DFT results

r²SCAN gives PaPrO₄ in Pbcm, No. 57 (remark: 4f moments left out) a magnetic moment of 0.00 μB/formula unit.
r²SCAN predicts that VS2O6 in P21/c (remark: another spin order may be lower) has a magnetic moment of 1.00 μB/formula unit.
r²SCAN predicts that Ti4BN2 in Cmcm has a magnetic moment of 0.00 μB/formula unit.
r²SCAN predicts that Al₃₅PtN₃₆ in P3m1, No. 156 has a magnetic moment of 0.00 μB/formula unit.
r²SCAN predicts that AgErGe in P-62m, No. 189 (remark: 4f moments left out) has a magnetic moment of 0.00 μB/formula unit.
r²SCAN+rVV10 gives AlCdLiF₆ in P-6c2, No. 188 a magnetic moment of 0.00 μB/formula unit.
PBEsol gives InCo₂Y₂ in C2/c, No. 15 (remark: other calculations of this phase find no net moment) a magnetic moment of 0.54 μB/formula unit.
PBE+U predicts that Fe2BP3O12 in P63/m (remark: in its own antiferromagnetic order) has a magnetic moment of 0.00 μB/formula unit.
r²SCAN gives MnIr₂Sb in I4/mmm, No. 139 a magnetic moment of 4.31 μB/formula unit.
r²SCAN+rVV10 predicts that Be₆Li₆K₈SiF₃₀ in P3, No. 143 has a magnetic moment of 0.00 μB/formula unit.
HSEsol predicts that Ba(IO3)2 in Pa-3 has a magnetic moment of 0.00 μB/formula unit.
r²SCAN predicts that Mo3Co3C in Fd-3m has a magnetic moment of 5.80 μB/formula unit.
r²SCAN predicts that LiNdO2 in Cmcm (remark: 4f moments left out) has a magnetic moment of 0.00 μB/formula unit.
r²SCAN predicts that PtNiGe in P4/nmm, No. 129 has a magnetic moment of 0.00 μB/formula unit.
r²SCAN+SOC predicts that CrNaS₂ in P-3m1, No. 164 (remark: other calculations of this phase find no net moment) has a magnetic moment of 3.00 μB/formula unit.
PBE predicts that BiF₃ in Fm-3m, No. 225 has a magnetic moment of 0.00 μB/formula unit.
PBEsol predicts that AlRe₂Li in P4mm, No. 99 has a magnetic moment of 0.00 μB/formula unit.
PBEsol+SOC gives Ca2MnO3 in Immm (remark: other calculations of this phase find no net moment) a magnetic moment of 3.25 μB/formula unit.
r²SCAN predicts that YCrO4 in I41/amd has a magnetic moment of 1.00 μB/formula unit.
HSEsol predicts that SnAu₂Cs₂S₄ in Fddd, No. 70 has a magnetic moment of 0.00 μB/formula unit.
r²SCAN+rVV10 predicts that PbCsF₃ in R3m, No. 160 has a magnetic moment of 0.00 μB/formula unit.
mBEEF predicts that alpha-VSr₂O₄ in I4/mmm, No. 139 (remark: other calculations of this phase find no net moment) has a magnetic moment of 1.00 μB/formula unit.
r²SCAN predicts that Pd₉Ni₂Cr in P4/mmm, No. 123 has a magnetic moment of 0.00 μB/formula unit.
r²SCAN+rVV10 gives Ta₂YbTe₄ in Pmm2, No. 25 a magnetic moment of 0.00 μB/formula unit.